crystal, symmetry, functional, cell volume [Å³], number of formula units Z
Ta3Pd, Pm-3n, HSE06, 137.7, 2
cubic titanium monocarbide, -, MEAM (force field), 86.35, 4